| Compound | Space group | Method | Result |
|---|---|---|---|
| Cs2Sn3Br8 | C2/m | r²SCAN+rVV10 | Sn–Br nearest-neighbor distance 2.81 angstrom; Cs–Br nearest-neighbor distance 3.52 angstrom |
| HO8Rb3Te2 | C2/m, #12 | DFT-r2SCAN | H–O nearest-neighbor distance 1.22 angstrom; Te–O nearest-neighbor distance 1.81 angstrom; Rb–O nearest-neighbor distance 2.84 angstrom |